With PBEsol+DMFT at 600 K, we obtain for BaSrRuNbO6 (space group #194) a spectral weight on magnetic ions normalised to the total at the poorer edge of the DMFT energy gap, assigned 0 if there is no gap or a broad band sets it of 0.00 %.

Calculations on a film of sulvanite-type copper vanadium selenide (110) on orthorhombic calcium orthostannate (010) with r2SCAN+rVV10 with HSE06 band edges yield a valence band offset Ev(film) − Ev(substrate) of 2.19 eV and a conduction band offset Ec(film) − Ec(substrate) of -0.59 eV.

With r2SCAN, we obtain for Sc4FeZn3 (space group #123) a minimum Sc–Fe interatomic distance of 2.79 Å and a minimum Sc–Zn interatomic distance of 2.87 Å.

Calculations on BaBeAsH (space group #129) with r2SCAN yield an effective mass of electrons of 0.43 m_e.

With HSE06 + SOC, we obtain for electrons in ZnInGeAs3 (space group Cm) a largest ratio of power factor to scattering time at 300 K with a thermopower of at least 100 μV/K in magnitude of 2.8 ×10¹⁰ W/(m K² s) and a largest ratio of power factor to scattering time at 600 K with a thermopower of at least 100 μV/K in magnitude of 17 ×10¹⁰ W/(m K² s).

Calculations on Ba4PdBi8 (space group #25) with r2SCAN+rVV10 yield a Fermi-level DOS projected onto Ba 5d orbitals (per eV per Ba atom) of 0.23, a Fermi-level DOS projected onto Pd 4d orbitals (per eV per Pd atom) of 0.28, a Fermi-level DOS projected onto Bi 6s orbitals (per eV per Bi atom) of 0.026 and a Fermi-level DOS projected onto Bi 6p orbitals (per eV per Bi atom) of 0.42.

Calculations on a neutral hafnium vacancy defect (Vac_Hf) in HfZr3NbN5 (space group #107) (50-atom cell, from the pure elements) with HSE06 (remark: doubtful: it includes the strain energy of another functional's geometry) yield an energy of formation of 2.1 eV.

Calculations on RbKMg2P2 (space group #99) with r2SCAN+rVV10 yield a minimum Mg–P interatomic distance of 2.62 Å, a minimum K–P interatomic distance of 3.42 Å and a minimum Rb–P interatomic distance of 3.47 Å.